With hybrid DFT (HSE06), we obtain for Rb2HgCl2F2 (I4/mmm) a theoretical least direct gap of 4.72 eV, a theoretical band gap with spin-orbit coupling of 3.56 eV and a theoretical least direct gap with spin-orbit coupling of 4.69 eV. Calculations on YCF (C2/m) with DFT (r2SCAN) yield a density of 4.70 g/cm³, an energy above competing phases of 51 meV/atom, a cohesive energy of 6.42 eV/atom and a states at Fermi level of 0.18 per eV per atom. Calculations on the Ti-Ga-Sn compound Ti4GaSn (P-6m2) (-1.5% biaxial strain in the (11-20) plane) with DFT (r2SCAN) (remark: without LO-TO splitting) yield a highest zone-center phonon frequency of 328 cm⁻¹. Calculations on the Sr-Pd-Pt-Ga compound Sr2PdPtGa4 (Amm2) with DFT (r2SCAN) yield a plasma frequency of 4.25 eV, a rms Fermi velocity of 5.85 ×10⁵ m/s, a resistivity times mean free path of 17.1 ×10⁻¹⁶ Ω m², a lowest plasma frequency of 3.77 eV, a highest plasma frequency of 4.69 eV and a resistivity times mean free path along best axis of 13.9 ×10⁻¹⁶ Ω m². Calculations on K6MnTe4 (potassium manganese telluride) (P63mc) with hybrid DFT (HSE06) yield a theoretical least direct gap of 2.55 eV and a theoretical band gap with spin-orbit coupling of 2.47 eV. With DFT (r2SCAN), we obtain for Hf4ON (I41md) a plasma frequency of 3.61 eV, a rms Fermi velocity of 4.52 ×10⁵ m/s, a resistivity times mean free path of 17.6 ×10⁻¹⁶ Ω m², a lowest plasma frequency of 2.90 eV, a highest plasma frequency of 4.72 eV and a resistivity times mean free path along best axis of 10.3 ×10⁻¹⁶ Ω m². Calculations on C9H16N2O4S (P21) with r2SCAN+rVV10 yield a nearest neighbours (H–N) of 1.03 Å, a nearest neighbours (C–H) of 1.09 Å, a nearest neighbours (C–O) of 1.23 Å, a nearest neighbours (C–N) of 1.36 Å and a nearest neighbours (O–S) of 1.45 Å. With r2SCAN+rVV10, we obtain for RuIrTe6 (ruthenium iridium telluride) (P-1) a nearest neighbours (Ru–Te) of 2.62 Å and a nearest neighbours (Ir–Te) of 2.64 Å. With DFT (r2SCAN), we obtain for Cs2Li2TiO4 (P-1) a field gradient Vzz (Ti) of 4.10 ×10²¹ V/m², a field gradient's asymmetry (Ti) of 0.54, a quadrupole coupling size (Ti) of 24.5 MHz and a highest NQR line (Ti) of 5.09 MHz. Calculations on a (10-11)-oriented surface of SmFe3(BO3)4 (R32) (outermost layer O, subsurface O and Fe, from the bulk band edges) with hybrid DFT (HSE06) (remark: 4f levels left out) yield a surface ionization energy of 8.27 eV. Calculations on a (021)-oriented surface of Ca2AuN (calcium gold nitride) (Cmcm) (outermost layer CaAu, subsurface N) with DFT (r2SCAN) yield a work function of 2.86 eV. With DFT (r2SCAN), we obtain for Zn2SnGeAs4 (I-4) an energy above hull of 6 meV/atom, a cohesive energy of 2.93 eV/atom, a density of 5.40 g/cm³ and a formation energy with spin-orbit coupling of -0.238 eV/atom.